Computed values

When Hg2CuSrF8 in P-1 is calculated with r2SCAN meta-GGA, the site-resolved magnetic moment (Cu) is 0.75 μ_B.
When PtPd2Ni in P4/mmm is calculated with r2SCAN meta-GGA, the site-resolved magnetic moment (Ni) is 1.11 μ_B, the site-resolved magnetic moment (Pd) is 0.34 μ_B and the site-resolved magnetic moment (Pt) is 0.19 μ_B.
We ran r²SCAN+U+rVV10 on MnFeCl5 in C2/c and found that its site-resolved magnetic moment (Mn) is 4.38 μ_B and its site-resolved magnetic moment (Fe) is -3.86 μ_B.
We ran r2SCAN meta-GGA on FeV11 in Immm and found that its site-resolved magnetic moment (Fe) is -1.58 μ_B.
When VP4O12 in C2/c is calculated with r²SCAN+U, the site-resolved magnetic moment (V) is 0.83 μ_B.
We ran r²SCAN+U on OsMnNa2O6 in I4/m and found that its site-resolved magnetic moment (Mn) is 3.29 μ_B and its site-resolved magnetic moment (Os) is -0.20 μ_B.
We ran r2SCAN meta-GGA on CoMnTa in Imma and found that its site-resolved magnetic moment (Ta) is -0.43 μ_B, its site-resolved magnetic moment (Mn) is 2.56 μ_B and its site-resolved magnetic moment (Co) is 1.35 μ_B.
When InCuNiMn in F-43m is calculated with r2SCAN meta-GGA, the site-resolved magnetic moment (Mn) is 3.91 μ_B, the site-resolved magnetic moment (Ni) is 0.32 μ_B, the site-resolved magnetic moment (Cu) is 0.04 μ_B and the site-resolved magnetic moment (In) is -0.03 μ_B.
When ReCuCl6 in C2/m is calculated with r²SCAN+rVV10, the site-resolved magnetic moment (Cu) is -0.45 μ_B and the site-resolved magnetic moment (Re) is 1.67 μ_B.
When HgCuBaF6 in C2 is calculated with r2SCAN meta-GGA, the site-resolved magnetic moment (Cu) is 0.76 μ_B.
When Sr2LuCrO6 in C2/m is calculated with r²SCAN+U, the site-resolved magnetic moment (Cr) is 0.96 μ_B.
We ran r²SCAN+rVV10 on PaCe3Na4Se8 in R-3m and found that its site-resolved magnetic moment (Ce) is 1.08 μ_B and its site-resolved magnetic moment (Pa) is 1.30 μ_B.
When Co3FeP4O16 in Pm is calculated with r²SCAN+U, the site-resolved magnetic moment (Fe) is 3.97 μ_B.
We ran r2SCAN meta-GGA on Fe11WLa in Imm2 and found that its site-resolved magnetic moment (La) is -0.31 μ_B and its site-resolved magnetic moment (W) is -0.71 μ_B.
When ReNiSrO6 in C2 is calculated with r²SCAN+U, the site-resolved magnetic moment (Ni) is 0.97 μ_B.